{"compound": "SrCaMgAl7", "space_group": "P-4m2", "system": "at 8 GPa", "method": "r²SCAN", "change in volume [%]": -10.77}
{"compound": "rhombohedral Ga₄NiCo₂Y", "space_group": "R3̄m, no. 166", "method": "r2SCAN with spin–orbit coupling", "orbital moments (spins along a, Y) [μB]": 0.000, "orbital moments (spins along a, Co) [μB]": 0.064}
{"compound": "monoclinic SnZnCu₂Te₂Se₂", "space_group": "C2, no. 5", "system": "for T = 300 K", "method": "r2SCAN+rVV10", "lattice thermal conductivity (a) [W/(m K)]": 6.8, "lattice thermal conductivity (b) [W/(m K)]": 7.1, "lattice thermal conductivity (c) [W/(m K)]": 7.2}
{"compound": "orthorhombic In₃As₂Sb", "space_group": "Pmn2₁, no. 31", "method": "r²SCAN", "remark": "metallic, and in good metals electrons carry most of the heat; the lattice part leaves out scattering by electrons, so may be too high", "lowest optical phonon at the zone centre (negative if imaginary) [cm⁻¹]": 36.38, "mean lattice thermal conductivity at 300 K [W/(m K)]": 11.66, "mean lattice thermal conductivity at 300 K with a single isotope of each element [W/(m K)]": 11.69}